Calculated properties

monoclinic V₂AgTlO₆ [C2/c], electrons
functional: HSE06 + SOC
remark: The electrons are so heavy that they may hop rather than move in bands, which the calculation assumes
maximum S²σ/τ at room temperature: 8.1 ×10¹⁰ W/(m K² s)
maximum S²σ/τ at 600 K: 9.6 ×10¹⁰ W/(m K² s)
maximum S²σ/τ at 900 K: 11 ×10¹⁰ W/(m K² s)

monoclinic Ba₂SiSe₃S [P2₁/m], electrons
functional: HSE06 + SOC
maximum PF/τ at 600 K with a Seebeck coefficient of at least 100 μV/K in magnitude: 19 ×10¹⁰ W/(m K² s)

Mg2CdZn2Te5 [I-4m2], electrons
functional: HSE06 + SOC
maximum PF/τ at 600 K with a Seebeck coefficient of at least 100 μV/K in magnitude: 4.1 ×10¹⁰ W/(m K² s)
maximum PF/τ at 900 K with a Seebeck coefficient of at least 100 μV/K in magnitude: 8.2 ×10¹⁰ W/(m K² s)

orthorhombic MgSeO₄ [Cmcm], electrons
functional: r2SCAN + SOC
maximum S²σ/τ at room temperature: 3.0 ×10¹⁰ W/(m K² s)
maximum S²σ/τ at 600 K: 8.3 ×10¹⁰ W/(m K² s)
maximum S²σ/τ at 900 K: 15 ×10¹⁰ W/(m K² s)

monoclinic BeHgTe₂ [Cm], holes
functional: r2SCAN + SOC
remark: The undoped crystal's own electrons and holes change the coefficient by 10 μV/K or more up to 10¹⁸ per cm³ at 900 K, and the second set's often at heavier doping and lower temperature too. Those values hang on the gap, and on giving electrons and holes the same relaxation time. r2SCAN usually makes a gap too narrow. HSE06 gives these bands a gap of 1.37 eV
maximum PF/τ at room temperature with a Seebeck coefficient of at least 100 μV/K in magnitude: 3.1 ×10¹⁰ W/(m K² s)
maximum PF/τ at 600 K with a Seebeck coefficient of at least 100 μV/K in magnitude: 14 ×10¹⁰ W/(m K² s)

ilmenite-type CuVO3 [R-3], holes
functional: r2SCAN + SOC
remark: The undoped crystal's own electrons and holes change the coefficient by 10 μV/K or more up to 10¹⁹ per cm³ at 600 K and up to 10²⁰ at 900 K, and the second set's often at heavier doping and lower temperature too. Those values, of which some even have their sign reversed, hang on the gap, and on giving electrons and holes the same relaxation time. r2SCAN usually makes a gap too narrow. HSE06 gives these bands a gap of 1.43 eV
maximum S²σ/τ at room temperature: 32 ×10¹⁰ W/(m K² s)
maximum S²σ/τ at 600 K: 32 ×10¹⁰ W/(m K² s)
maximum S²σ/τ at 900 K: 28 ×10¹⁰ W/(m K² s)

rhombohedral TmPb₂SbO₆ [R3̄], holes
functional: HSE
maximum S²σ/τ at room temperature: 17 ×10¹⁰ W/(m K² s)
maximum S²σ/τ at 600 K: 40 ×10¹⁰ W/(m K² s)
maximum S²σ/τ at 900 K: 57 ×10¹⁰ W/(m K² s)

Y2Zr2O7 [Fd-3m], holes
functional: HSE06 + SOC
maximum S²σ/τ at room temperature: 41 ×10¹⁰ W/(m K² s)
maximum S²σ/τ at 600 K: 61 ×10¹⁰ W/(m K² s)
maximum S²σ/τ at 900 K: 62 ×10¹⁰ W/(m K² s)

GaH2P3O10·2H2O [P2/c], electrons
functional: HSE06 + SOC
maximum S²σ/τ at room temperature: 3.0 ×10¹⁰ W/(m K² s)
maximum S²σ/τ at 600 K: 8.3 ×10¹⁰ W/(m K² s)
maximum S²σ/τ at 900 K: 15 ×10¹⁰ W/(m K² s)

CsSmO2 [P63/mmc], electrons
functional: HSE
maximum S²σ/τ at room temperature: 11 ×10¹⁰ W/(m K² s)
maximum S²σ/τ at 600 K: 32 ×10¹⁰ W/(m K² s)
maximum S²σ/τ at 900 K: 57 ×10¹⁰ W/(m K² s)

tetragonal BiBa₄SbO [I4mm], electrons
functional: HSE06 + SOC
maximum S²σ/τ at room temperature: 2.3 ×10¹⁰ W/(m K² s)

monoclinic ZrK₂Ge₂O₇ [C2/c], electrons
functional: HSE06 + SOC
maximum S²σ/τ at room temperature: 3.9 ×10¹⁰ W/(m K² s)
maximum S²σ/τ at 600 K: 8.9 ×10¹⁰ W/(m K² s)
maximum S²σ/τ at 900 K: 15 ×10¹⁰ W/(m K² s)

beta-BaHfP₂O₈, electrons
functional: r2SCAN + SOC
maximum S²σ/τ at room temperature: 3.9 ×10¹⁰ W/(m K² s)
maximum S²σ/τ at 600 K: 10 ×10¹⁰ W/(m K² s)
maximum S²σ/τ at 900 K: 16 ×10¹⁰ W/(m K² s)

monoclinic W₂SeS₃ [Pm], electrons
functional: HSE06 + SOC
maximum PF/τ at room temperature with a Seebeck coefficient of at least 100 μV/K in magnitude: 10 ×10¹⁰ W/(m K² s)

orthorhombic Y₂BaS₄ [Pnma], holes
functional: HSE06 + SOC
maximum S²σ/τ at room temperature: 4.8 ×10¹⁰ W/(m K² s)
maximum S²σ/τ at 600 K: 13 ×10¹⁰ W/(m K² s)
maximum S²σ/τ at 900 K: 21 ×10¹⁰ W/(m K² s)

monoclinic PdSe₂ [C2/c], electrons
functional: HSE06 + SOC
maximum S²σ/τ at room temperature: 20 ×10¹⁰ W/(m K² s)
maximum S²σ/τ at 600 K: 53 ×10¹⁰ W/(m K² s)
maximum S²σ/τ at 900 K: 88 ×10¹⁰ W/(m K² s)

hexagonal ZnO [P6₃mc], electrons
functional: r2SCAN + SOC
maximum S²σ/τ at room temperature: 1.6 ×10¹⁰ W/(m K² s)

tetragonal ZnAg₂SiTe₄ [I4̄], electrons
functional: r2SCAN + SOC
remark: The undoped crystal's own electrons and holes change the coefficient by 10 μV/K or more up to 10¹⁸ per cm³ at 900 K, and the second set's often at heavier doping and lower temperature too. Those values hang on the gap, and on giving electrons and holes the same relaxation time. r2SCAN usually makes a gap too narrow. HSE06 gives these bands a gap of 1.38 eV
maximum S²σ/τ at room temperature: 5.3 ×10¹⁰ W/(m K² s)
maximum S²σ/τ at 600 K: 16 ×10¹⁰ W/(m K² s)
maximum S²σ/τ at 900 K: 28 ×10¹⁰ W/(m K² s)

monoclinic TiGa₂O₅ [C2/c], holes
functional: r2SCAN + SOC
maximum S²σ/τ at room temperature: 23 ×10¹⁰ W/(m K² s)
maximum S²σ/τ at 600 K: 39 ×10¹⁰ W/(m K² s)
maximum S²σ/τ at 900 K: 44 ×10¹⁰ W/(m K² s)

ZrSnO4 [Cmmm], electrons
functional: HSE06 + SOC
maximum S²σ/τ at room temperature: 2.6 ×10¹⁰ W/(m K² s)
maximum S²σ/τ at 600 K: 7.3 ×10¹⁰ W/(m K² s)
maximum S²σ/τ at 900 K: 13 ×10¹⁰ W/(m K² s)

α-GaGeTe, holes
functional: HSE06 + SOC
maximum S²σ/τ at room temperature: 2.9 ×10¹⁰ W/(m K² s)
maximum S²σ/τ at 600 K: 7.8 ×10¹⁰ W/(m K² s)
maximum S²σ/τ at 900 K: 14 ×10¹⁰ W/(m K² s)

Ca2Nb2O7 [C2/m], electrons
functional: r2SCAN + SOC
maximum S²σ/τ at room temperature: 14 ×10¹⁰ W/(m K² s)
maximum S²σ/τ at 600 K: 14 ×10¹⁰ W/(m K² s)
maximum S²σ/τ at 900 K: 13 ×10¹⁰ W/(m K² s)

tetragonal CdAg₂SiS₄ [I4̄2m], holes
functional: HSE06 + SOC
maximum S²σ/τ at room temperature: 9.6 ×10¹⁰ W/(m K² s)
maximum S²σ/τ at 600 K: 23 ×10¹⁰ W/(m K² s)
maximum S²σ/τ at 900 K: 36 ×10¹⁰ W/(m K² s)

Cd3Se2S [Cc], holes
functional: r2SCAN + SOC
maximum S²σ/τ at room temperature: 8.6 ×10¹⁰ W/(m K² s)
maximum S²σ/τ at 600 K: 28 ×10¹⁰ W/(m K² s)
maximum S²σ/τ at 900 K: 48 ×10¹⁰ W/(m K² s)

Bi2OS2 [P4/nmm], electrons
functional: HSE06 + SOC
maximum S²σ/τ at room temperature: 14 ×10¹⁰ W/(m K² s)
maximum S²σ/τ at 600 K: 27 ×10¹⁰ W/(m K² s)
maximum S²σ/τ at 900 K: 40 ×10¹⁰ W/(m K² s)

rhombohedral CdMgS₂ [R3m], electrons
functional: r2SCAN + SOC
maximum S²σ/τ at room temperature: 1.9 ×10¹⁰ W/(m K² s)
maximum S²σ/τ at 600 K: 5.2 ×10¹⁰ W/(m K² s)
maximum S²σ/τ at 900 K: 9.4 ×10¹⁰ W/(m K² s)

tetragonal Y₂Ba₃O₆ [I4/mmm], holes
functional: HSE06 + SOC
maximum PF/τ at room temperature with a Seebeck coefficient of at least 100 μV/K in magnitude: 5.5 ×10¹⁰ W/(m K² s)

rhombohedral Al₂MgSe₄ [R3̄m], electrons
functional: r2SCAN + SOC
maximum S²σ/τ at room temperature: 24 ×10¹⁰ W/(m K² s)
maximum S²σ/τ at 600 K: 68 ×10¹⁰ W/(m K² s)
maximum S²σ/τ at 900 K: 110 ×10¹⁰ W/(m K² s)

triclinic C₃H₁₂NNaO₈P₂ [P1̄], holes
functional: r2SCAN + SOC
remark: The holes are so heavy that they may hop rather than move in bands, which the calculation assumes
maximum S²σ/τ at room temperature: 2.5 ×10¹⁰ W/(m K² s)
maximum S²σ/τ at 600 K: 1.8 ×10¹⁰ W/(m K² s)
maximum S²σ/τ at 900 K: 1.4 ×10¹⁰ W/(m K² s)

CuAu-I-type Ga₂SbAs, electrons
functional: r2SCAN + SOC
remark: The undoped crystal's own electrons and holes change the coefficient by 10 μV/K or more up to 10¹⁸ per cm³ at 600 K and up to 10¹⁹ at 900 K, and the second set's often at heavier doping and lower temperature too. Those values hang on the gap, and on giving electrons and holes the same relaxation time. r2SCAN usually makes a gap too narrow. HSE06 gives these bands a gap of 0.47 eV
maximum S²σ/τ at room temperature: 3.4 ×10¹⁰ W/(m K² s)
maximum S²σ/τ at 600 K: 12 ×10¹⁰ W/(m K² s)
maximum S²σ/τ at 900 K: 29 ×10¹⁰ W/(m K² s)

orthorhombic Cs₂SiAs₂ [Ibam], electrons
functional: r2SCAN + SOC
maximum S²σ/τ at room temperature: 26 ×10¹⁰ W/(m K² s)
maximum S²σ/τ at 600 K: 48 ×10¹⁰ W/(m K² s)
maximum S²σ/τ at 900 K: 61 ×10¹⁰ W/(m K² s)

trigonal V₂ZrBaO₈ [P3̄m1], electrons
functional: HSE06 + SOC
maximum S²σ/τ at room temperature: 9.8 ×10¹⁰ W/(m K² s)
maximum S²σ/τ at 600 K: 24 ×10¹⁰ W/(m K² s)
maximum S²σ/τ at 900 K: 35 ×10¹⁰ W/(m K² s)